DFT results

We ran DFT (r2SCAN) on cubic Laves phase ZrFe2 and found that its energy above hull is 0.0 meV/atom, its cohesive energy is 5.21 eV/atom, its states at Fermi level is 0.60 per eV per atom, its unenhanced Sommerfeld coefficient is 4.26 mJ/(mol K²) and its density is 7.53 g/cm³. When it is measured, the density is 7.7 g/cm³.
When Ni2RhGa [I-4m2] is calculated with DFT (r2SCAN), the energy above hull is 59 meV/atom, the cohesive energy is 4.71 eV/atom, the states at Fermi level is 0.62 per eV per atom, the unenhanced Sommerfeld coefficient is 5.84 mJ/(mol K²) and the density is 9.91 g/cm³.
We ran DFT (r2SCAN) on orthorhombic YScPtCu [Amm2] and found that its energy above hull is 55 meV/atom, its cohesive energy is 5.21 eV/atom, its states at Fermi level is 0.64 per eV per atom, its unenhanced Sommerfeld coefficient is 6.08 mJ/(mol K²), its density is 8.13 g/cm³ and its formation energy with spin-orbit coupling is -0.775 eV/atom.
We ran DFT (r2SCAN) on tetragonal TaW [P4/nmm] and found that its energy above hull is 24 meV/atom, its cohesive energy is 8.04 eV/atom, its states at Fermi level is 0.60 per eV per atom, its unenhanced Sommerfeld coefficient is 2.82 mJ/(mol K²), its density is 17.99 g/cm³ and its formation energy with spin-orbit coupling is -0.078 eV/atom.
We ran DFT (r2SCAN) on Cu3Nb(PO4)4 [Pm] and found that its energy above hull is 87 meV/atom, its cohesive energy is 5.16 eV/atom, its states at Fermi level is 0.09 per eV per atom, its unenhanced Sommerfeld coefficient is 4.8 mJ/(mol K²) and its density is 3.63 g/cm³.
When orthorhombic ScNi6Ga6 [Immm] is calculated with DFT (r2SCAN), the energy above hull is 6 meV/atom, the cohesive energy is 4.24 eV/atom, the states at Fermi level is 0.54 per eV per atom, the unenhanced Sommerfeld coefficient is 16.6 mJ/(mol K²) and the density is 7.99 g/cm³.
We ran DFT (r2SCAN) on orthorhombic MgCoGa [Imma] and found that its energy above hull is 0.0 meV/atom, its cohesive energy is 3.29 eV/atom, its states at Fermi level is 0.38 per eV per atom, its unenhanced Sommerfeld coefficient is 2.67 mJ/(mol K²) and its density is 5.79 g/cm³.
We ran DFT (r2SCAN) on orthorhombic La2Cu3Ge [Fmmm] and found that its energy above hull is 45 meV/atom, its cohesive energy is 4.33 eV/atom, its states at Fermi level is 0.63 per eV per atom, its unenhanced Sommerfeld coefficient is 8.82 mJ/(mol K²) and its density is 6.96 g/cm³.
We ran DFT (r2SCAN) on orthorhombic Fe5Ga3Ge2 [Cmcm] and found that its energy above hull is 45 meV/atom, its cohesive energy is 4.01 eV/atom, its states at Fermi level is 0.36 per eV per atom, its unenhanced Sommerfeld coefficient is 8.5 mJ/(mol K²) and its density is 7.64 g/cm³.
We ran DFT (r2SCAN) on cubic YMg2 [Fd-3m] and found that its energy above hull is 0.0 meV/atom, its cohesive energy is 2.62 eV/atom, its states at Fermi level is 0.96 per eV per atom, its unenhanced Sommerfeld coefficient is 6.78 mJ/(mol K²) and its density is 2.92 g/cm³.
When trigonal Y2MgZn6 [P-3m1] is calculated with DFT (r2SCAN), the energy above hull is 79 meV/atom, the cohesive energy is 2.38 eV/atom, the states at Fermi level is 0.66 per eV per atom, the unenhanced Sommerfeld coefficient is 13.95 mJ/(mol K²) and the density is 5.88 g/cm³.
When CaRh2Sn [Fm-3m] is calculated with DFT (r2SCAN), the energy above hull is 30 meV/atom, the cohesive energy is 4.63 eV/atom, the states at Fermi level is 0.30 per eV per atom, the unenhanced Sommerfeld coefficient is 2.80 mJ/(mol K²), the density is 8.67 g/cm³ and the formation energy with spin-orbit coupling is -0.573 eV/atom.
When orthorhombic Co2Ni [Cmcm] is calculated with DFT (r2SCAN), the energy above hull is 15 meV/atom, the cohesive energy is 4.71 eV/atom, the states at Fermi level is 0.67 per eV per atom, the unenhanced Sommerfeld coefficient is 4.77 mJ/(mol K²) and the density is 9.23 g/cm³.
When Hf3Rh4Zn [R-3m] is calculated with DFT (r2SCAN), the energy above hull is 43 meV/atom, the cohesive energy is 6.17 eV/atom, the states at Fermi level is 0.79 per eV per atom, the unenhanced Sommerfeld coefficient is 14.96 mJ/(mol K²), the density is 12.89 g/cm³ and the formation energy with spin-orbit coupling is -0.886 eV/atom.
When trigonal Fe5Sn [P-3m1] is calculated with DFT (r2SCAN), the energy above hull is 49 meV/atom, the cohesive energy is 4.38 eV/atom, the states at Fermi level is 0.56 per eV per atom, the unenhanced Sommerfeld coefficient is 7.92 mJ/(mol K²), the density is 8.38 g/cm³ and the formation energy with spin-orbit coupling is 0.049 eV/atom.
We ran DFT (r2SCAN) on cubic Y6Sn2ON [Fm-3m] and found that its energy above hull is 113 meV/atom, its cohesive energy is 5.28 eV/atom, its states at Fermi level is 0.65 per eV per atom, its unenhanced Sommerfeld coefficient is 15.3 mJ/(mol K²), its density is 6.11 g/cm³ and its formation energy with spin-orbit coupling is -1.396 eV/atom.
We ran DFT (r2SCAN) on Hf2CSb [R-3m] and found that its energy above hull is 99 meV/atom, its cohesive energy is 6.48 eV/atom, its states at Fermi level is 0.45 per eV per atom, its unenhanced Sommerfeld coefficient is 4.28 mJ/(mol K²), its density is 11.58 g/cm³ and its formation energy with spin-orbit coupling is -0.756 eV/atom.
When orthorhombic TlBeMnTe3 [Cmcm] is calculated with r2SCAN+rVV10, the energy above hull is 54 meV/atom, the cohesive energy is 3.26 eV/atom, the states at Fermi level is 0.35 per eV per atom, the unenhanced Sommerfeld coefficient is 5.04 mJ/(mol K²), the density is 6.74 g/cm³ and the formation energy with spin-orbit coupling is -0.366 eV/atom.
When HfMn2Pt5 [I4/mmm] is calculated with DFT (r2SCAN), the energy above hull is 36 meV/atom, the cohesive energy is 6.07 eV/atom, the states at Fermi level is 0.30 per eV per atom, the unenhanced Sommerfeld coefficient is 5.60 mJ/(mol K²), the density is 17.02 g/cm³ and the formation energy with spin-orbit coupling is -0.894 eV/atom.
We ran DFT (r2SCAN) on hexagonal AcAuZn [P6_3/mmc] and found that its energy above hull is 0.0 meV/atom, its cohesive energy is 3.51 eV/atom, its states at Fermi level is 0.67 per eV per atom, its unenhanced Sommerfeld coefficient is 4.74 mJ/(mol K²), its density is 10.65 g/cm³ and its formation energy with spin-orbit coupling is -0.734 eV/atom.
When trigonal Sr2In6Sn [P-3m1] is calculated with DFT (r2SCAN), the energy above hull is 41 meV/atom, the cohesive energy is 2.76 eV/atom, the states at Fermi level is 0.40 per eV per atom, the unenhanced Sommerfeld coefficient is 8.55 mJ/(mol K²), the density is 6.31 g/cm³ and the formation energy with spin-orbit coupling is -0.404 eV/atom.
When orthorhombic MgAg6Zn5 [Immm] is calculated with DFT (r2SCAN), the energy above hull is 15 meV/atom, the cohesive energy is 2.26 eV/atom, the states at Fermi level is 0.22 per eV per atom, the unenhanced Sommerfeld coefficient is 6.2 mJ/(mol K²) and the density is 8.72 g/cm³.
We ran DFT (r2SCAN) on rhombohedral Ba2Cu12Zn5 [R-3m] and found that its energy above hull is 98 meV/atom, its cohesive energy is 3.07 eV/atom, its states at Fermi level is 0.48 per eV per atom, its unenhanced Sommerfeld coefficient is 21.5 mJ/(mol K²) and its density is 7.71 g/cm³.
We ran DFT (r2SCAN) on tetragonal FePdAu2 [P4/mmm] and found that its energy above hull is 57 meV/atom, its cohesive energy is 3.93 eV/atom, its states at Fermi level is 0.45 per eV per atom, its unenhanced Sommerfeld coefficient is 4.20 mJ/(mol K²), its density is 14.78 g/cm³ and its formation energy with spin-orbit coupling is -0.048 eV/atom.
We ran DFT (r2SCAN) on HfTaRu2 [Fm-3m] and found that its energy above hull is 56 meV/atom, its cohesive energy is 7.32 eV/atom, its states at Fermi level is 0.76 per eV per atom, its unenhanced Sommerfeld coefficient is 7.16 mJ/(mol K²), its density is 14.37 g/cm³ and its formation energy with spin-orbit coupling is -0.602 eV/atom.
We ran DFT (r2SCAN) on tetragonal BaMg2GeSi [I4mm] and found that its energy above hull is 3 meV/atom, its cohesive energy is 3.28 eV/atom, its states at Fermi level is 0.16 per eV per atom, its unenhanced Sommerfeld coefficient is 1.90 mJ/(mol K²) and its density is 3.92 g/cm³.
When Sc3P [Pnma] is calculated with DFT (r2SCAN), the energy above hull is 0.0 meV/atom, the cohesive energy is 4.76 eV/atom, the states at Fermi level is 0.53 per eV per atom, the unenhanced Sommerfeld coefficient is 5.00 mJ/(mol K²) and the density is 3.34 g/cm³.
We ran DFT (r2SCAN) on hexagonal Cu5Zn [P-62m] and found that its energy above hull is 3 meV/atom, its cohesive energy is 3.54 eV/atom, its states at Fermi level is 0.27 per eV per atom, its unenhanced Sommerfeld coefficient is 3.84 mJ/(mol K²) and its density is 9.03 g/cm³.
We ran DFT (r2SCAN) on tetragonal Fe2RhPd9 [P4/mmm] and found that its energy above hull is 51 meV/atom, its cohesive energy is 4.38 eV/atom, its states at Fermi level is 0.80 per eV per atom, its unenhanced Sommerfeld coefficient is 22.6 mJ/(mol K²) and its density is 11.18 g/cm³.
When tetragonal LaScCo4B4 [P4/mmm] is calculated with DFT (r2SCAN), the energy above hull is 4 meV/atom, the cohesive energy is 5.66 eV/atom, the states at Fermi level is 0.30 per eV per atom, the unenhanced Sommerfeld coefficient is 7.1 mJ/(mol K²) and the density is 6.62 g/cm³.
When Ba2Mg4InGe3 [P-4m2] is calculated with DFT (r2SCAN), the energy above hull is 41 meV/atom, the cohesive energy is 3.00 eV/atom, the states at Fermi level is 0.29 per eV per atom, the unenhanced Sommerfeld coefficient is 6.9 mJ/(mol K²) and the density is 4.55 g/cm³.
When tetragonal Mg2NiPd [P4/mmm] is calculated with DFT (r2SCAN), the energy above hull is 52 meV/atom, the cohesive energy is 3.43 eV/atom, the states at Fermi level is 0.29 per eV per atom, the unenhanced Sommerfeld coefficient is 2.72 mJ/(mol K²) and the density is 6.02 g/cm³.